Q: What does r2SCAN give for the (011) surface plane of gunningite (ZnSO4·H2O) (terminated by O over 2 O)?
A: The occupied surface-state energy relative to the VBM is 0.32 eV, the lowest empty surface level below the bottom of the conduction band is 0.10 eV and the half the trace of the surface stress tensor (tensile positive) is 0.9 N/m.